Computed values

DFT-PBEsol run on FeRh2In (Fm-3m) finished: DOS near EF (about ±0.2 eV) = 1.094 states/eV per atom, average band velocity magnitude at EF = 1.795 10⁵ m/s, degree of spin polarisation around EF = -83.15 %, largest on-site spin moment = 3.272 μ_B
BEEF-vdW run on HfAu5 (C2/m) finished: DOS near EF (about ±0.2 eV) = 0.435 states/eV per atom